Computed values

vdW-DF-C09 predicts that ZnMgS2 (space group #166) has a unit-cell volume (hexagonal axes) of 202.8 Å³ and a number of formula units Z of 3. r2SCAN+rVV10 predicts that C6H5Cl3KNO5Ru (space group P-1) has a unit-cell volume (Z = 2) of 612.5 Å³ and a volume per atom of 13.92 Å³. SevenNet-0 (machine-learned potential) predicts that Cd5Zn2Se2Te5 (space group R3m) has a unit-cell volume (hexagonal axes) of 1363 Å³ and a number of atoms in the cell of 42. PET-OMat-S (machine-learned potential) predicts that Ag3AuBa2Ge4 (space group #115) has a unit-cell volume (10 atoms) of 237.6 Å³. PBEsol gives V2Ti2Si2C (space group #8) a unit-cell volume (Z = 2) of 182.7 Å³ and a volume per atom of 13.05 Å³. r2SCAN+rVV10 gives Al2InRbTe5 (space group #8) a unit-cell volume of 641.2 Å³, a number of atoms in the cell of 18 and a volume per atom of 35.62 Å³. HSE06 predicts that MgCd3O4 (space group Cmmm) has a unit-cell volume of 194.9 Å³ and a number of formula units Z of 2. PBE gives Ga4PAs2Sb (space group Pm) a unit-cell volume (8 atoms) of 200.6 Å³. r2SCAN+rVV10 gives ULiSb2S6 (space group #14) a unit-cell volume of 481.0 Å³ and a number of formula units Z of 2. PBEsol gives HfY2SiO7 (space group #8) a unit-cell volume (Z = 2) of 317.0 Å³ and a volume per atom of 14.41 Å³. r2SCAN gives Be2Th3Ge3H (space group #189) a unit-cell volume of 178.5 Å³, a number of atoms in the cell of 9 and a volume per atom of 19.83 Å³. r2SCAN gives CaCu3Si2 (space group C2/m) a unit-cell volume of 377.2 Å³ and a number of formula units Z of 4. PBE predicts that ordered PtGe0.25Si0.75 (space group #160) has a unit-cell volume (hexagonal axes, 24 atoms) of 374.4 Å³. r2SCAN predicts that GaPt2Sc (space group #62) has a unit-cell volume of 268.8 Å³ and a number of formula units Z of 4. r2SCAN gives ScCu2Se3 (space group #12) a unit-cell volume (Z = 4) of 503.0 Å³. HSE06 gives Cu3YSe3 (space group #148) a unit-cell volume (hexagonal axes) of 845.0 Å³ and a number of formula units Z of 6. r2SCAN predicts that tetragonal perovskite TiSnO3 has a unit-cell volume (Z = 1) of 66.09 Å³ and a volume per atom of 13.22 Å³. PBE predicts that SmCrSb3 (space group Pbcm) has a unit-cell volume (Z = 4) of 493.4 Å³ and a volume per atom of 24.67 Å³. r2SCAN gives AcSnO (space group P4/nmm) a unit-cell volume (Z = 2) of 153.3 Å³. PET-MAD-S 1.6 (machine-learned potential) predicts that Ba2Ag2HfS5 (space group C2/m) has a unit-cell volume of 479.5 Å³ and a number of atoms in the cell of 20. HSEsol gives Hg3Tl2Se4 (space group #15) a unit-cell volume of 995.0 Å³ and a number of atoms in the cell of 36. r2SCAN predicts that Sc2YN3 (space group #139) has a unit-cell volume (Z = 2) of 151.6 Å³. SevenNet-l3i5+D3(BJ) (machine-learned potential) predicts that InSi2NbO8 (space group #119) has a unit-cell volume (Z = 2) of 260.1 Å³. r2SCAN gives Ir3Ti4 (space group #139) a unit-cell volume of 211.3 Å³ and a number of formula units Z of 2. r2SCAN gives Cu6GaSi (space group P-6m2) a unit-cell volume of 95.12 Å³, a number of formula units Z of 1 and a volume per atom of 11.89 Å³. rev-vdW-DF2 gives AlTaSeS3 (space group C2/m) a unit-cell volume of 501.0 Å³ and a number of atoms in the cell of 24. BEEF-vdW predicts that Zr2Hf2CoIrSi4 (space group C222) has a unit-cell volume (Z = 2) of 341.3 Å³. OFR2 gives Mo2P3 (space group P-6m2) a unit-cell volume (5 atoms) of 77.31 Å³. PBEsol gives SnZnPb2Te4 (space group #160) a unit-cell volume (hexagonal axes) of 719.0 Å³, a number of formula units Z of 3 and a volume per atom of 29.96 Å³. SG4 gives Pt4LaCa (space group #12) a unit-cell volume of 259.5 Å³ and a number of formula units Z of 2. PBEsol gives BiSbP2O8 (space group #6) a unit-cell volume of 161.3 Å³ and a number of atoms in the cell of 12. PBE predicts that Cd3SSeTe (space group Imm2) has a unit-cell volume of 362.8 Å³, a number of formula units Z of 2 and a volume per atom of 30.24 Å³.